Simulation summary

At the HSEsol level, Ca5Cd (C2/m) (remark: doubtful: it relaxed to a cell whose proportions differ from the given one's by over 8%) shows an electronic DOS in a window of about ±0.2 eV centered on the Fermi energy of 0.770 states/eV per atom.